Calculated properties

tetragonal Na2MgB4N4H20 (space group I4_1/a), conduction-band electrons by HSE06 with spin–orbit coupling → Seebeck coefficient α for a doping density of 1e+18/cm³ at 900 K -659 uV/K, Seebeck coefficient α for a doping density of 1e+19/cm³ at 900 K -461 uV/K, Seebeck coefficient α for a doping density of 1e+20/cm³ at 900 K -266 uV/K, Seebeck coefficient α for a doping density of 1e+21/cm³ at 900 K -86 uV/K
Föppl-structure dilithium peroxide, conduction-band electrons by r²SCAN with spin–orbit coupling → Seebeck coefficient α for a doping density of 1e+18/cm³ at 900 K -686 uV/K, Seebeck coefficient α for a doping density of 1e+19/cm³ at 900 K -488 uV/K, Seebeck coefficient α for a doping density of 1e+20/cm³ at 900 K -293 uV/K, Seebeck coefficient α for a doping density of 1e+21/cm³ at 900 K -125 uV/K
trigonal ytterbium diiodide (YbI2) (space group P-3m1), conduction-band electrons by r²SCAN with spin–orbit coupling (remark: The undoped crystal's own electrons and holes change the coefficient by 10 μV/K or more up to 10¹⁸ per cm³ at 300 K, up to 10²⁰ at 600 K and up to 10²⁰ at 900 K, and the second set's often at heavier doping and lower temperature too. Those values hang on the gap, and on giving electrons and holes the same relaxation time. r2SCAN usually makes a gap too narrow. HSE06 gives these bands a gap of 2.43 eV) → Seebeck coefficient α for a doping density of 1e+18/cm³ at 900 K -243 uV/K, Seebeck coefficient α for a doping density of 1e+19/cm³ at 900 K -242 uV/K, Seebeck coefficient α for a doping density of 1e+20/cm³ at 900 K -229 uV/K, Seebeck coefficient α for a doping density of 1e+21/cm³ at 900 K -136 uV/K
monoclinic CuInMo2O8 (space group C2/c), conduction-band electrons by r²SCAN with spin–orbit coupling (remark: The undoped crystal's own electrons and holes change the coefficient by 10 μV/K or more up to 10¹⁹ per cm³ at 600 K and up to 10²⁰ at 900 K, and the second set's often at heavier doping and lower temperature too. Those values hang on the gap, and on giving electrons and holes the same relaxation time. r2SCAN usually makes a gap too narrow. HSE06 gives these bands a gap of 1.18 eV) → Seebeck coefficient α for a doping density of 1e+18/cm³ at 900 K -150 uV/K, Seebeck coefficient α for a doping density of 1e+19/cm³ at 900 K -182 uV/K, Seebeck coefficient α for a doping density of 1e+20/cm³ at 900 K -298 uV/K, Seebeck coefficient α for a doping density of 1e+21/cm³ at 900 K -163 uV/K
triclinic BaMgZn2F8 (space group P-1), valence-band holes by r²SCAN with spin–orbit coupling → Seebeck coefficient α for a doping density of 1e+18/cm³ at 900 K 855 uV/K, Seebeck coefficient α for a doping density of 1e+19/cm³ at 900 K 656 uV/K, Seebeck coefficient α for a doping density of 1e+20/cm³ at 900 K 458 uV/K, Seebeck coefficient α for a doping density of 1e+21/cm³ at 900 K 259 uV/K
tetragonal CuBe2GaSe4 (space group I-42m), conduction-band electrons by HSE06 with spin–orbit coupling → Seebeck coefficient α for a doping density of 1e+18/cm³ at 900 K -653 uV/K, Seebeck coefficient α for a doping density of 1e+19/cm³ at 900 K -456 uV/K, Seebeck coefficient α for a doping density of 1e+20/cm³ at 900 K -271 uV/K, Seebeck coefficient α for a doping density of 1e+21/cm³ at 900 K -126 uV/K
tetragonal CaPdF4 (space group I4/mcm), valence-band holes by r²SCAN with spin–orbit coupling (remark: The undoped crystal's own electrons and holes change the coefficient by 10 μV/K or more up to 10¹⁹ per cm³ at 900 K, and the second set's often at heavier doping and lower temperature too. Those values, of which some even have their sign reversed, hang on the gap, and on giving electrons and holes the same relaxation time. r2SCAN usually makes a gap too narrow. HSE06 gives these bands a gap of 3.42 eV; The holes are so heavy that they may hop rather than move in bands, which the calculation assumes) → Seebeck coefficient α for a doping density of 1e+18/cm³ at 900 K -178 uV/K, Seebeck coefficient α for a doping density of 1e+19/cm³ at 900 K 636 uV/K, Seebeck coefficient α for a doping density of 1e+20/cm³ at 900 K 464 uV/K, Seebeck coefficient α for a doping density of 1e+21/cm³ at 900 K 263 uV/K
PbZr3O4F6 (space group Fm-3m), holes by HSE06 with spin–orbit coupling → Seebeck coefficient α for a doping density of 1e+18/cm³ at 900 K 606 uV/K, Seebeck coefficient α for a doping density of 1e+19/cm³ at 900 K 409 uV/K, Seebeck coefficient α for a doping density of 1e+20/cm³ at 900 K 218 uV/K, Seebeck coefficient α for a doping density of 1e+21/cm³ at 900 K 74 uV/K
YScWO6 (space group P-31c), electrons by HSE06 with spin–orbit coupling → Seebeck coefficient α for a doping density of 1e+18/cm³ at 900 K -820 uV/K, Seebeck coefficient α for a doping density of 1e+19/cm³ at 900 K -621 uV/K, Seebeck coefficient α for a doping density of 1e+20/cm³ at 900 K -423 uV/K, Seebeck coefficient α for a doping density of 1e+21/cm³ at 900 K -225 uV/K
cristobalite-type BPO4 (space group I-4), electrons by r²SCAN with spin–orbit coupling → Seebeck coefficient α for a doping density of 1e+18/cm³ at 900 K -562 uV/K, Seebeck coefficient α for a doping density of 1e+19/cm³ at 900 K -365 uV/K, Seebeck coefficient α for a doping density of 1e+20/cm³ at 900 K -179 uV/K
orthorhombic LiMo2O5(AsO4) (space group Pmmn), valence-band holes by r²SCAN with spin–orbit coupling → Seebeck coefficient α for a doping density of 1e+18/cm³ at 900 K 813 uV/K, Seebeck coefficient α for a doping density of 1e+19/cm³ at 900 K 614 uV/K, Seebeck coefficient α for a doping density of 1e+20/cm³ at 900 K 416 uV/K, Seebeck coefficient α for a doping density of 1e+21/cm³ at 900 K 220 uV/K
tetragonal C10H8CdN2O4S (space group P-42_1m), conduction-band electrons by r²SCAN with spin–orbit coupling (remark: The electrons are so heavy that they may hop rather than move in bands, which the calculation assumes) → Seebeck coefficient α for a doping density of 1e+18/cm³ at 900 K -758 uV/K, Seebeck coefficient α for a doping density of 1e+19/cm³ at 900 K -560 uV/K, Seebeck coefficient α for a doping density of 1e+20/cm³ at 900 K -360 uV/K, Seebeck coefficient α for a doping density of 1e+21/cm³ at 900 K -151 uV/K